Task: estimate the r2SCAN result for HgPbSe2 (space group Pnma) (remark: doubtful).
Answer: directional harmonic mean hole mass ⟨1/mh*⟩⁻¹ 0.442 mₑ

Task: estimate the MGGAC result for CdHg2Mg2Te5 (space group C2221).
Answer: directional harmonic mean hole mass ⟨1/mh*⟩⁻¹ 0.349 mₑ

Task: estimate the rev-vdW-DF2 result for Cl4CsK2Li (space group Cmmm) (remark: doubtful).
Answer: directional harmonic mean hole mass ⟨1/mh*⟩⁻¹ 1.682 mₑ